PBEsol+DMFT run on Ir2CoZn (space group R3m) finished: electronic heat capacity coefficient γ = 30.988 mJ/(mol K²)
PBEsol+DMFT run on ScNiSi (space group P-62m) finished: electronic heat capacity coefficient γ = 2.673 mJ/(mol K²)
PBEsol+DMFT run on Li2RhGa (space group F-43m) finished: electronic heat capacity coefficient γ = 3.156 mJ/(mol K²)
PBEsol+DMFT run on NiP (space group Cmcm, orthorhombic) finished: electronic heat capacity coefficient γ = 1.948 mJ/(mol K²)
PBEsol+DMFT run on V2MoSe8 (space group Cmm2, orthorhombic) finished: electronic heat capacity coefficient γ = 17.19 mJ/(mol K²)
PBEsol+DMFT run on Ti3In (space group Pmmn, orthorhombic) finished: electronic heat capacity coefficient γ = 10.064 mJ/(mol K²)
PBEsol+DMFT run on Ti3S (space group Cmcm, orthorhombic), (010) surface, 9.2 Å film finished: electronic heat capacity coefficient γ = 11.644 mJ/(mol K²)
PBEsol+DMFT run on RhPd (space group I41/amd), +2% uniaxial strain along [001] finished: electronic heat capacity coefficient γ = 11.012 mJ/(mol K²)
PBEsol+DMFT run on Ca3Cu2O5 (space group Immm) (remark: doubtful: the run may have ended in a false, metastable or unconverged electronic or spin state) finished: electronic heat capacity coefficient γ = 31.32 mJ/(mol K²)
PBEsol+DMFT run on SrPdPb3 (space group I4mm, tetragonal) finished: electronic heat capacity coefficient γ = 4.190 mJ/(mol K²)
PBEsol+DMFT run on Nb3VTe8 (space group P-6m2, hexagonal) finished: electronic heat capacity coefficient γ = 50.58 mJ/(mol K²)
PBEsol+DMFT run on ScTi5Co6 (space group Immm), (001) surface, 6.3 Å film finished: electronic heat capacity coefficient γ = 34.25 mJ/(mol K²)
PBEsol+DMFT run on rutile VO2 (space group P42/mnm) finished: electronic heat capacity coefficient γ = 20.502 mJ/(mol K²)
PBEsol+DMFT run on L21 Ni2CuSn, +1% uniaxial strain along [110] finished: electronic heat capacity coefficient γ = 5.884 mJ/(mol K²)
PBEsol+DMFT run on ZrNiAuAl (space group P-3m1) finished: electronic heat capacity coefficient γ = 5.700 mJ/(mol K²)
PBEsol+DMFT run on Co2B (space group I4/mcm, tetragonal), +1.6% biaxial strain in the (001) plane finished: electronic heat capacity coefficient γ = 34.86 mJ/(mol K²) [observed: unstrained Co2B (I4/mcm): Sommerfeld coefficient 13.401 mJ/(mol K²)]
PBEsol+DMFT run on Y2CoAg (space group P4/mmm), (110) surface, 7.1 Å film finished: electronic heat capacity coefficient γ = 8.836 mJ/(mol K²)
PBEsol+DMFT run on Ru2BiO6 (space group P-31m), (11-20) surface, 5.2 Å film finished: electronic heat capacity coefficient γ = 39.762 mJ/(mol K²)
PBEsol+DMFT run on C15 HfNi2 (space group Fd-3m, cubic) finished: electronic heat capacity coefficient γ = 4.551 mJ/(mol K²)
PBEsol+DMFT run on Ta6RhSb (space group P-4m2, tetragonal) finished: electronic heat capacity coefficient γ = 13.616 mJ/(mol K²)
PBEsol+DMFT run on CoCu2AuIn2 (space group P-4m2, tetragonal) finished: electronic heat capacity coefficient γ = 11.058 mJ/(mol K²)
PBEsol+DMFT run on Ta2Pd3 (space group Fmmm) finished: electronic heat capacity coefficient γ = 6.025 mJ/(mol K²)
PBEsol+DMFT run on Ta3Rh (space group Cmcm, orthorhombic) finished: electronic heat capacity coefficient γ = 7.792 mJ/(mol K²)
PBEsol+DMFT run on CrRh8, film, in (100) orientation,, about 8 Å thick ({110} on the underlying cubic axes), with Ir for the outermost Rh finished: electronic heat capacity coefficient γ = 27.648 mJ/(mol K²)